DFT results

triclinic Ba(PF6)2 [P1, triclinic] was studied in r2SCAN+rVV10, where its nearest neighbours (P–F) equals 1.55 Å and its nearest neighbours (Ba–F) equals 2.75 Å.